First-principles data

Formula, Space group, Case, Functional, Remark, Result
W2TiS2Se2Te2, P3m1, -, rev-vdW-DF2, -, cell volume per atom 22 A^3/atom
Ta6IrSn, Pm-3, -, DFT-r2SCAN, -, unscreened free-carrier plasma energy ħω_p 3.17 eV; lowest plasmon energy 21.16 eV; plasmonic quality factor −ε1/ε2 at 633 nm 0.13; solar-weighted absorptance of an optically thick sample 38 %; T_lum (film thickness 10 nm) 15 %; average interband ε₂ between 800 and 2500 nm 44
SnPtS2Se2, C2/m, -0.8% uniaxial strain along [001], PET-MAD-S 1.6+D3(BJ) (machine-learned potential), -, wavenumber of the lowest-lying optical phonon at the Brillouin zone centre (negative if imaginary) 87.84 1/cm
Nb2B3(010) [Cmcm]/MgF2(110) [P42/mnm], -, -, r2SCAN+rVV10, this method failed a lab check: work of separation, work per unit area to separate the interface into two free surfaces 1.06 J/m2
Ca6Bi3IBr2, C2/m, -, DFT-HSE06, -, average electron effective mass 0.21 mₑ
Rh4SnGe3, Pm, -, DFT-r2SCAN, -, density of states at the Fermi level with spin-orbit coupling 0.49 per eV per atom
Hf3Pt2Ag3 intermetallic, P-62m, -, DFT-r2SCAN, -, electronic DOS in a window of about ±0.4 eV centered on the Fermi energy 0.492 states/eV per atom; Hill shear modulus 51.02 GPa; Hill-averaged Young's modulus 136.4 GPa; C11 210.2 GPa; C12 113.6 GPa; C13 106.2 GPa
Y3CuZn3 intermetallic, C2/m, -, DFT-r2SCAN, -, density of states at the Fermi energy 0.60 per eV per atom